With r2SCAN, we obtain for orthorhombic ordered TiGe0.5Si1.5 (Pmmn) a mean linear CTE at room temperature of 9.6 ×10⁻⁶ K⁻¹, an average linear thermal expansion coefficient between 300 and 1000 K of 10.7 ×10⁻⁶ K⁻¹, a full-QHA average linear expansion coefficient α at room temperature of 10.0 ×10⁻⁶ K⁻¹, a Grüneisen parameter γ at room temperature of 1.41, a thermal pressure slope αV·KT at room temperature of 3.5 MPa/K and a zero-point volume expansion of 0.64 % of volume.
Calculations on orthorhombic Ag2PbGeS4 (Ama2) with r2SCAN + spin-orbit coupling (remark: The undoped crystal's own electrons and holes change the coefficient by 10 μV/K or more up to 10¹⁸ per cm³ at 900 K, and the second set's often at heavier doping and lower temperature too. Those values hang on the gap, and on giving electrons and holes the same relaxation time. r2SCAN usually makes a gap too narrow) yield an intrinsic electrical conductivity divided by the relaxation time at 600 K of 2.5e-05 ×10¹⁸ per Ω m s and an intrinsic electrical conductivity divided by the relaxation time at 900 K of 0.0030 ×10¹⁸ per Ω m s.